Simulation summary

With r²SCAN+rVV10, we obtain for monoclinic Ga2MgBr8 (C2/m) a formation enthalpy of -1.13 eV/atom. With r²SCAN+U, we obtain for RbFeCl3 (C2/c) a formation enthalpy of -1.67 eV/atom. Calculations on NiOBr (P4/nmm) with r²SCAN+U+rVV10 yield a size of the O NMR quadrupolar coupling CQ of 3.33 MHz, an O NQR frequency ν_NQR (highest line) of 1.00 MHz, a bromine electric field gradient (Vzz) of -31.9 ×10²¹ V/m², an asymmetry parameter of the electric field gradient at Br of 0.03, a size of the Br NMR quadrupolar coupling CQ of 238 MHz and a Br NQR frequency ν_NQR (highest line) of 119 MHz. With r²SCAN, we obtain for tetragonal In3CuSc4 (P4/mmm) an average Bader volume of Sc of 13.1 Å³, an average Bader volume of Cu of 22.9 Å³ and an average Bader volume of In of 30.9 Å³.